Calculated properties

ReCa4N4 (space group P-1) by DFT-r2SCAN => compression modulus 93 GPa
Fe2BC3 (space group Fmm2) by DFT-PBEsol => magnetization M 0.66 μ_B/atom
spinel magnesium thioaluminate by DFT-r2SCAN => principal component of the electric field gradient at the magnesium site 0.00 ×10²¹ V/m², principal component of the electric field gradient at the aluminum site -0.30 ×10²¹ V/m², Al-site field-gradient asymmetry parameter 0.00, magnitude of e²qQ/h at the Al site 1.07 MHz, position of the highest-frequency peak in the aluminum NQR spectrum 0.321 MHz, principal component of the electric field gradient at the sulfur site -1.65 ×10²¹ V/m²
CuCsFr3Br3 (space group Amm2) by DFT-HSE06 => theoretical E_gap 2.59 eV
Ru4Ba2Ge3As (space group Amm2) by DFT-r2SCAN => compression modulus 69 GPa
Ir2SrB2 (space group Fddd) by HSE06+SOC => ni at 300 K 6.9e+20 cm^-3, ni at 600 K 7.2e+20 cm^-3, ni at 900 K 7.9e+20 cm^-3
tetragonal NbAs(101)/cubic SnF3(110) junction by r2SCAN+rVV10 (remark: this method failed a lab check: work of separation) => ideal work of separation 1.54 J/m^2
Ga2Mg2SrN4 (space group Cm) by DFT-r2SCAN => modulus of rigidity (G) 74.5 GPa, modulus of elasticity 187 GPa, negative ratio of transverse to axial strain 0.26, D_calc 4.77 g cm⁻³, bulk modulus 129 GPa, universal anisotropy index A^U 0.26 [measured: Ga2Mg2SrN4 (tetragonal, I4/m): density 4.77 g/cm³ (173 K, calculated from X-ray cell)]